Computed values

Q: What does r²SCAN+rVV10 give for InGaS2 [R3m]?
A: The magnetic moment per formula unit is 0.00 μB.

Q: What does vdW-DF-cx give for Co2Ge [Pnma]?
A: The magnetic moment per formula unit is 0.70 μB.

Task: estimate the r²SCAN+rVV10 result for Cd3Te2S [P3m1].
Answer: total magnetic moment per formula unit 0.00 μB

Q: What does HSE give for spinel ZnCr2Se4?
A: The total magnetic moment is 6.00 μB per formula unit.

Q: What does r²SCAN+U give for CsCeMnCl7 [P42/mmc, #131]?
A: The magnetic moment per formula unit is 0.00 μB.

Q: What does r²SCAN give for Na3Mg2Hf2O6N [C2/m, #12]?
A: The M_tot per f.u. is 0.00 μB.

Task: estimate the WC result for VSe [P63/mmc, #194] (remark: not the ground state).
Answer: net moment 2.61 μB/formula unit

Q: What does HSE give for Sr(N3)2 [Fddd, #70]?
A: The M_tot per f.u. is 0.00 μB.